hexagonal Ca<sub>9</sub>Sb<sub>2</sub>(BO<sub>3</sub>)<sub>3</sub>As in P6<sub>3</sub>/mmc by DFT (r2SCAN) -> formation energy -2.6 eV per atom
CaC2-type barium carbide by DFT (r2SCAN) -> formation energy -0.1 eV per atom; vs measured: formation enthalpy = -18 kcal/mol (298 K)
orthorhombic Ta-Mo-Rh compound Ta<sub>6</sub>MoRh in Cmmm by PET-MAD-S 1.6 (machine-learned potential) -> formation energy -0.2 eV per atom
orthorhombic zirconium tantalum carbide ZrTa<sub>2</sub>C<sub>2</sub> in Fddd by DFT (r2SCAN) -> formation energy -0.7 eV per atom